We ran r²SCAN+U+rVV10 on orthorhombic Cl6 K2 Mn1 V1 (Pmc2$_{1}$) and found that its unit cell volume is 497.0 Å³, its number of formula units Z is 2 and its volume per atom is 24.85 Å³.